r²SCAN+rVV10 gives NaMnBi in P4/nmm a cell volume of 154.2 Å³ and a number of formula units Z of 2.
DFT-PBEsol predicts that Cu3Au-type Pd₃Sn has a cell volume V of 62.77 Å³ and a number of formula units Z of 1.
SevenNet-0 (machine-learned potential) predicts that BCaCo in P4/nmm has a cell volume (6 atoms) of 105.3 Å³ and a volume per atom of 17.54 Å³.
DFT (r2SCAN) gives SrBr₂·2H₂O in C2/c a conventional cell volume (Z = 4) of 541.1 Å³ and a volume per atom of 15.03 Å³.
DFT (r2SCAN) predicts that Zr2As in P4/nmm has a volume of the conventional unit cell of 118.9 Å³ and a number of formula units Z of 2.
r²SCAN+U gives F₂OV in P3₁ a cell volume (Z = 6) of 299.3 Å³ and a volume per atom of 12.47 Å³.
DFT-PBEsol predicts that Na₂O₆SeZr in R3̄ has a volume of the conventional unit cell (hexagonal axes, 30 atoms) of 333.1 Å³.
hybrid DFT (HSE06) gives CuRhTe₄ in P2/m a volume of the conventional unit cell of 153.0 Å³, a number of formula units Z of 1 and a volume per atom of 25.49 Å³.
DFT (LDA) predicts that O₄ScTa in I4̄m2 has a unit cell volume (Z = 2) of 152.0 Å³ and a volume per atom of 12.66 Å³.
r²SCAN+rVV10 gives NaCl-type BiHo a unit cell volume (8 atoms) of 243.8 Å³.
PET-OMat-S (machine-learned potential) predicts that Cu in R-3m has a unit cell volume (hexagonal axes) of 106.2 Å³, a number of atoms in the cell of 9 and a volume per atom of 11.80 Å³.
EAM (force field) gives dhcp Al in P6₃/mmc a cell volume of 66.88 Å³ and a number of atoms in the cell of 4.
MACE-MPA-0 (machine-learned potential) gives Ca₂LaO₃ in P3̄m1 a conventional cell volume of 92.61 Å³ and a number of formula units Z of 1.
r²SCAN+rVV10 gives C₁₇Fe₅O₁₆Pd in P1̄ a unit cell volume of 1095 Å³, a number of atoms in the cell of 78 and a volume per atom of 14.04 Å³.
r²SCANh predicts that AgLa₃S₇Sn in P6₃ has a unit cell volume of 574.6 Å³ and a number of atoms in the cell of 24.
DFT-PBEsol gives ZrPd2Cu in Pmmn a volume of the unit cell (8 atoms) of 121.6 Å³.